GGA-PBEsol predicts that NbAl5 (space group R32) has a volume of the conventional unit cell (hexagonal axes) of 288.9 Å³, a number of atoms in the cell of 18 and a volume per atom of 16.05 Å³. SevenNet-l3i5 (machine-learned potential) predicts that Sr2ZrTiO6 (space group Pmm2) has a volume of the conventional unit cell of 137.9 Å³ and a number of formula units Z of 1. HSE gives hexagonal CoRuTa (space group P63/mmc) a volume of the conventional unit cell (Z = 2) of 80.62 Å³. CHGNet 0.3.0 (machine-learned potential) predicts that FeSi (space group Pm-3m) has a volume of the conventional unit cell (2 atoms) of 21.00 Å³ and a volume per atom of 10.50 Å³. GGA-PBE predicts that CsRbGa2S4 (space group C2) has a volume of the conventional unit cell of 509.9 Å³, a number of formula units Z of 2 and a volume per atom of 31.87 Å³. GGA-PBEsol gives rhombohedral NiO3Sc (space group R3) (remark: doubtful: the cells may be in different spin or electronic states, so their differences needn't come from the stated change) a volume of the conventional unit cell (hexagonal axes, 30 atoms) of 305.3 Å³. HSE predicts that orthorhombic Ag2GeS2Te2Zn (space group Fmm2) has a volume of the conventional unit cell (Z = 4) of 835.5 Å³. HSE gives tetragonal CP2Zn (space group I-42d) a volume of the conventional unit cell (32 atoms) of 795.8 Å³ and a volume per atom of 24.87 Å³. WC predicts that MoNi5Si6 (space group P4mm) has a volume of the conventional unit cell (12 atoms) of 142.5 Å³ and a volume per atom of 11.88 Å³. HSE gives orthorhombic CdGeLi2Se2Te2 (space group Fmm2) a volume of the conventional unit cell (32 atoms) of 886.3 Å³. HSE gives orthorhombic AsRb3Se4 (space group Pnma) a volume of the conventional unit cell (Z = 4) of 1160 Å³. r²SCAN predicts that tetragonal FeO6RhSr2 (space group P4/mmm) has a volume of the conventional unit cell (10 atoms) of 117.6 Å³. LDA gives MgTiNi4 (space group F-43m) a volume of the conventional unit cell of 285.0 Å³, a number of atoms in the cell of 24 and a volume per atom of 11.87 Å³. r²SCAN predicts that tetragonal AlMn2Ni5 (space group P4/mmm) has a volume of the conventional unit cell of 92.80 Å³ and a number of formula units Z of 1. GGA-PBE gives antiperovskite OPbSr3 (space group Pm-3m) a volume of the conventional unit cell (5 atoms) of 141.0 Å³. HSE gives orthorhombic HgS2Zn (space group Pmn21) a volume of the conventional unit cell of 191.2 Å³ and a number of formula units Z of 2.